Computed values

IrPt₂ (Immm) by r2SCAN-L -> unit cell volume 91.80 Å³, number of atoms in the cell 6
Nowotny–Juza LiCdP by WC -> unit cell volume 221.8 Å³, number of atoms in the cell 12
Nb₇Ru (Im3̄m) by r2SCAN+SOC -> unit cell volume (16 atoms) 276.2 Å³
BaPtTe (I4₁md) by PET-OMat-S (machine-learned potential) -> unit cell volume 359.2 Å³, number of atoms in the cell 12
Sr₃GaN₃ (P6₃/m) by DFT-r2SCAN -> unit cell volume 268.4 Å³, number of atoms in the cell 14, volume per atom 19.17 Å³
Ca₃GeSe₂S₂ (P2₁) by r2SCAN+rVV10 -> unit cell volume (16 atoms) 388.8 Å³
Sr₂RuH₆ (Fm3̄m) by DFT-PBEsol -> unit cell volume 425.3 Å³, number of atoms in the cell 36, volume per atom 11.81 Å³
CaTaO3 (Pm-3m) by SevenNet-l3i5 (machine-learned potential) -> unit cell volume 65.18 Å³, number of formula units Z 1, volume per atom 13.04 Å³
Sr₂BiTaO₆ (P4/mmm) by DFT-PBEsol -> unit cell volume (Z = 1) 151.2 Å³
full-Heusler VFe₂Al by PET-OMat-S (machine-learned potential) -> unit cell volume 185.4 Å³, number of atoms in the cell 16
Ge₆Se₅Te (C2/m) by DFT-r2SCAN -> unit cell volume 551.9 Å³, number of formula units Z 2
2H-silver gallate (P6₃/mmc) by DFT-HSE06 -> unit cell volume 96.24 Å³, number of atoms in the cell 8
SrZn3O4 (R-3m) by SevenNet-l3i5+D3(BJ) (machine-learned potential) -> unit cell volume (hexagonal axes, Z = 3) 273.1 Å³
BaRhPdAl₅ (Imm2) by DFT-r2SCAN -> unit cell volume 316.8 Å³, number of formula units Z 2
SnGeSi₄O₁₂ (C2) by PET-OMat-S (machine-learned potential) -> unit cell volume 512.1 Å³, number of formula units Z 2, volume per atom 14.22 Å³
MgV₂S₅O (Cm) by PET-OMAD-S (machine-learned potential) -> unit cell volume (Z = 2) 338.5 Å³
La₃Co₂Zn₂ (C2/m) by DFT-PBEsol -> unit cell volume (Z = 2) 308.8 Å³
ScInO3 (R3c) by MACE-MPA-0 (machine-learned potential) -> unit cell volume (hexagonal axes) 378.7 Å³, number of atoms in the cell 30
LaCrGa (P21/c) by DFT-PBE -> unit cell volume (12 atoms) 277.7 Å³
MnTe (P63/mmc) by MACE-MPA-0 (machine-learned potential) -> unit cell volume (Z = 2) 95.69 Å³
PbGe₃O₈ (Cmmm) by DFT-r2SCAN -> unit cell volume (Z = 2) 250.5 Å³, volume per atom 10.44 Å³
Tl₄SiSe₄ (C2/c) by r2SCAN+rVV10 -> unit cell volume 2084 Å³, number of formula units Z 8, volume per atom 28.94 Å³
Mn₂Fe₄CdGe (R3̄m) by MACE-MPA-0 (machine-learned potential) -> unit cell volume (hexagonal axes, Z = 3) 308.2 Å³
MgSnO₂ (P4mm) by rev-vdW-DF2 -> unit cell volume (16 atoms) 262.0 Å³
monofluorosilane (SiH₃F) (P2₁/c) by revPBE+D3 -> unit cell volume 262.0 Å³, number of atoms in the cell 20
ordered Ta₀.₂Nb₀.₈Mn (P4/mmm) by MACE-MPA-0 (machine-learned potential) -> unit cell volume 144.3 Å³, number of atoms in the cell 10, volume per atom 14.43 Å³
CsSc₄Se₆ (C2/m) by DFT-r2SCAN -> unit cell volume (Z = 4) 1163 Å³
Ca3Pd4In7 (C2/m) by DFT-r2SCAN -> unit cell volume (Z = 2) 629.4 Å³, volume per atom 22.48 Å³
MoPdPt (Cmmm) by PET-OMat-S (machine-learned potential) -> unit cell volume 184.1 Å³, number of atoms in the cell 12
Au₂CdSiSe₄ (I4̄2m) by DFT-HSE06 -> unit cell volume (Z = 2) 405.6 Å³
Y₃Sc₅C₂N₂S₄ (Cm) by DFT-HSE06 -> unit cell volume 512.2 Å³, number of atoms in the cell 32, volume per atom 16.00 Å³
MnPtNi₄ (C2/m) by MACE-MPA-0 (machine-learned potential) -> unit cell volume 145.9 Å³, number of atoms in the cell 12, volume per atom 12.16 Å³